Formula  Space group  System  measured  Functional  Result
Li7Sn3 intermetallic  P21/m, no. 11  -  density = 3.72 g/cm³ (monoclinic, directly measured density)  r2SCAN meta-GGA  shear modulus 25.6 GPa; Young's modulus 60.7 GPa; Poisson ratio 0.18; density 3.69 g/cm³; hydrostatic bulk modulus 32.0 GPa; universal anisotropy index 2.8
ilmenite cadmium metastannate  -  for T = 300 K  -  r2SCAN meta-GGA  lattice thermal conductivity within one 100 nm grain (a) 5.1 W/(m K); lattice thermal conductivity within one 100 nm grain (b) 5.1 W/(m K); lattice thermal conductivity within one 100 nm grain (c) 3.6 W/(m K)
NiAs-type magnesium telluride  P63/mmc, no. 194  vacancy on the Mg sublattice, growth conditions giving the lowest defect formation energy  -  r²SCAN+rVV10 with HSE06 band edges  formation energy with Fermi level at valence band top (charge +2) 1.38 eV; formation energy with Fermi level at valence band top (charge +1) 2.01 eV; formation energy with Fermi level at valence band top (charge 0) 2.08 eV; formation energy with Fermi level at valence band top (charge -2) 2.23 eV
thallium cadmium manganese fluoride Tl3Cd2MnF9  P-3m1, no. 164  -  -  r²SCAN+U  electrons per atom (filled shells, Mn 3d) 5.1; band centre from the valence band top (filled shells, Mn 3d) -1.79 eV; electrons per atom (filled shells, F 2p) 5.7; band centre from the valence band top (filled shells, F 2p) -4.11 eV